DFT results

| Crystal | Symmetry | Case | Functional | Remark | Deepest defect level measured from the nearest band edge [eV] | Dopant donor ionisation energy from the conduction-band edge [eV] |
|---|---|---|---|---|---|---|
| Zn5In2Sn5N12 | Pc | O_N | a hydrogen-like model (on r2SCAN+rVV10's band mass) | a hydrogen-like estimate | 0.01 | 0.01 |